Calculated properties

Formula; Space group; Case; Method; Remark; Result
InTe; R3m; -; r²SCAN + SOC; The undoped crystal's own electrons and holes change the coefficient by 10 μV/K or more up to 10¹⁸ per cm³ at 900 K, and the second set's often at heavier doping and lower temperature too. Those values hang on the gap, and on giving electrons and holes the same relaxation time. r2SCAN usually makes a gap too narrow. HSE06 gives these bands a gap of 0.90 eV; "ratio of a-axis electrical conductivity to relaxation time at 600 K without doping 0.0064 ×10¹⁸ per Ω m s; ratio of a-axis electrical conductivity to relaxation time at 900 K without doping 0.098 ×10¹⁸ per Ω m s; intrinsic σ/τ along c at 600 K 0.017 ×10¹⁸ per Ω m s; intrinsic σ/τ along c at 900 K 0.23 ×10¹⁸ per Ω m s"
MnRhPdAl; I-4m2; -; r2SCAN; -; "log-log slope of magnetic moment versus volume 0.38; bulk modulus under hydrostatic loading 177 GPa"
W₂Se₃Te; P1, no. 1; Se-site Bi (Bi(Se)) (site 5 of 6), substituted fraction x = 1/12; optB88-vdW; doubtful: it includes the strain energy of another functional's geometry; substitution energy E_sub 2.50 eV
CuSc₂SbO₆; R3, no. 146; -; r2SCAN; -; "energy above the convex hull 103 meV per atom; E_coh 5.63 eV per atom; ρ 5.15 g/cc; DFT+SOC formation energy -2.472 eV per atom"
MoSCl₃; C2/c, no. 15; -; r²SCAN+U+rVV10; -; "energy above the convex hull 147 meV per atom; ρ 3.25 g/cc"
LiYbTe2; R-3m; -; r2SCAN; -; V/N 27.9 Å³/atom
La₈NiCu₂; C2/m, no. 12; -; r2SCAN; -; "Cu quadrupolar coupling magnitude 12.8 MHz; position of the highest-frequency peak in the copper NQR spectrum 6.54 MHz"
NaCrF6; P-1; -; r²SCAN+U; -; "energy above the convex hull 0.0 meV per atom; ρ 2.88 g/cc"